| crystal | space group | system | method | remark | result | measured |
|---|---|---|---|---|---|---|
| ZnMoSe4 | P2/c | - | PET-MAD-S 1.6 (machine-learned potential) | - | lowest ω_opt(Γ) (< 0 if imaginary) 40.33 cm⁻¹ | - |
| HfThBr₈ | I-4m2, No. 119 | in the HfThCl₈ lattice | CAM-B3LYP+SOC | - | lowest ω_opt(Γ) (< 0 if imaginary) -47.82 cm⁻¹ | - |
| MgNi₃Ag₂ | P-3m1, No. 164 | - | DFT (r2SCAN) | - | lowest ω_opt(Γ) (< 0 if imaginary) 94.86 cm⁻¹ | - |
| SnCd₄Se₂Te₃ | Cm, No. 8 | in the SnGe₄Se₂Te₃ lattice | DFT (PBEsol) | - | lowest ω_opt(Γ) (< 0 if imaginary) 36.45 cm⁻¹ | - |
| MgB₂C₂ | Pnnm, No. 58 | - | DFT (PBEsol) | - | lowest ω_opt(Γ) (< 0 if imaginary) 146.1 cm⁻¹; average lattice thermal conductivity at room temperature 46.23 W/(m K); lattice thermal conductivity (κ_xx + κ_yy + κ_zz)/3 at room temperature with one isotope per element 52.15 W/(m K) | - |
| NiWSb₂ | P6₃/mmc, No. 194 | - | HSE12s | - | lowest ω_opt(Γ) (< 0 if imaginary) 72.11 cm⁻¹ | - |
| Ca₂CN₂O | R-3m, No. 166 | - | DFT (PBEsol) | - | lowest ω_opt(Γ) (< 0 if imaginary) 112.7 cm⁻¹; average ε_∞ 3.637; n_∞ (orientational average) 1.907; birefringence n_∥ − n_⊥ relative to the optic axis 0.317 | - |
| Al2TeS | R3m | on the lattice of Ga2TeS | DFT (LDA) | - | lowest ω_opt(Γ) (< 0 if imaginary) 106.9 cm⁻¹ | - |
| TiNbMoAl | P4mm, No. 99 | shear strain of +5.4% between the [001] and [110] directions | SevenNet-0 (machine-learned potential) | - | lowest ω_opt(Γ) (< 0 if imaginary) 121.9 cm⁻¹ | - |
| Mn₂NiMoO₆ | R3, No. 146 | - | DFT (PBEsol) | - | lowest ω_opt(Γ) (< 0 if imaginary) 102.1 cm⁻¹ | - |
| WGa₂ | R-3m, No. 166 | - | DFT (r2SCAN) | - | lowest ω_opt(Γ) (< 0 if imaginary) 100.3 cm⁻¹ | - |
| NbNiSi | P63mc | - | PET-OMat-S (machine-learned potential) | - | lowest ω_opt(Γ) (< 0 if imaginary) 163.4 cm⁻¹ | - |
| Cr₄C₅ | I4/m, No. 87 | - | DFT (r2SCAN) | - | lowest ω_opt(Γ) (< 0 if imaginary) -139.4 cm⁻¹ | - |
| N | C2/c | at 6 GPa | r2SCAN+D3(BJ) | - | lowest ω_opt(Γ) (< 0 if imaginary) 116.5 cm⁻¹ | - |
| MoSi₂C₃ | P3m1, No. 156 | - | DFT (r2SCAN) | - | lowest ω_opt(Γ) (< 0 if imaginary) 131.4 cm⁻¹ | - |
| B20 PdAl | - | - | PET-MAD-S 1.6 (machine-learned potential) | - | lowest ω_opt(Γ) (< 0 if imaginary) 120.8 cm⁻¹ | - |
| HfAu₂ | P6/mmm, No. 191 | - | PET-OMat-S (machine-learned potential) | - | lowest ω_opt(Γ) (< 0 if imaginary) 44.32 cm⁻¹ | - |
| PdSb₂ (palladium diantimonide) | Pnnm, No. 58 | [010] axis strained by +2.4%, remaining dimensions unchanged | DFT (r2SCAN) | - | lowest ω_opt(Γ) (< 0 if imaginary) 72.88 cm⁻¹ | - |
| NaMgLa2 | Pmm2 | - | hybrid DFT (HSE06) | - | lowest ω_opt(Γ) (< 0 if imaginary) 54.57 cm⁻¹ | - |
| RbKSb₂F₈ | C2, No. 5 | - | PET-MAD-S 1.6 (machine-learned potential) | - | lowest ω_opt(Γ) (< 0 if imaginary) 32.90 cm⁻¹ | - |
| ordered AlAs₀.₂Sb₀.₈ | R3m, No. 160 | [1-100] axis strained by +3%, remaining dimensions unchanged | DFT (PBEsol) | - | lowest ω_opt(Γ) (< 0 if imaginary) 37.68 cm⁻¹ | - |
| Pt₅Au | P4/mmm, No. 123 | (001) biaxial strain, ε = -1.2% | BEEF-vdW | - | lowest ω_opt(Γ) (< 0 if imaginary) 38.70 cm⁻¹ | - |
| CdAlPSe | R3m, No. 160 | in the ZnAlPSe lattice | PET-OMat-S (machine-learned potential) | - | lowest ω_opt(Γ) (< 0 if imaginary) 37.27 cm⁻¹ | - |
| Ba2Si3O8 | P21 | +1.5% biaxial strain in the (001) plane | DFT (PBEsol) | - | lowest ω_opt(Γ) (< 0 if imaginary) 40.40 cm⁻¹; average ε_∞ 2.849; n_∞ (orientational average) 1.688 | unstrained Ba2Si3O8 (P21/c): refractive index 1.625 (at 589 nm, middle principal value) |
| SrMgAgAl2 | Imm2 | - | DFT (PBEsol) | - | lowest ω_opt(Γ) (< 0 if imaginary) 92.54 cm⁻¹; λ 0.351; mean free path l_e of conduction electrons at room temperature 9.587 nm | - |
| PtZnAg₂ | P-6m2, No. 187 | - | DFT (PBEsol) | - | lowest ω_opt(Γ) (< 0 if imaginary) 50.03 cm⁻¹; ab-plane electron-phonon resistivity at room temperature 4.435 uOhm cm; phonon resistivity ρ_ph parallel to c at room temperature 7.833 uOhm cm; λ 0.220; mean free path l_e of conduction electrons at room temperature 19.79 nm | - |
| PrOF | P4/nmm | - | DFT (PBEsol) | - | lowest ω_opt(Γ) (< 0 if imaginary) 95.03 cm⁻¹ | - |
| MnCo₂Pb₃ | Cmmm, No. 65 | - | DFT (PBEsol) | - | lowest ω_opt(Γ) (< 0 if imaginary) 52.79 cm⁻¹ | - |
| PdAu₂In | I-4m2, No. 119 | - | DFT (PBEsol) | - | lowest ω_opt(Γ) (< 0 if imaginary) 84.23 cm⁻¹ | - |
| HfPt₃Zr₄N₂ | Fmmm, No. 69 | - | MACE-MPA-0 (machine-learned potential) | doubtful: it relaxed to a cell whose proportions differ from the given one's by over 8% | lowest ω_opt(Γ) (< 0 if imaginary) -60.56 cm⁻¹ | - |
| ordered Hg₀.₂Zn₀.₈S | I-4m2, No. 119 | - | DFT (PBEsol) | - | lowest ω_opt(Γ) (< 0 if imaginary) 30.31 cm⁻¹ | - |
| YTiMoIr₂ | I-4m2, No. 119 | - | DFT (PBEsol) | - | lowest ω_opt(Γ) (< 0 if imaginary) 112.9 cm⁻¹; ab-plane electron-phonon resistivity at room temperature 23.39 uOhm cm; phonon resistivity ρ_ph parallel to c at room temperature 40.84 uOhm cm; λ 0.396; mean free path l_e of conduction electrons at room temperature 5.801 nm | - |